DFT results

trigonal Mg3As2 by r2SCAN+rVV10 → crystallographic density D_x 3.52 g/cc, cohesive energy E_c 3.07 eV/atom [expt.: Mg3As2 (Mn2O3 type, Ia-3): density = 3.148 g/cm³]